With PET-MAD, harmonic, at constant volume, on a structure that the potential relaxed and DFT didn't, we obtain for SrPdN in P42/mmc a harmonic heat capacity at 298 K by a learned potential of 64.2 J/(mol K).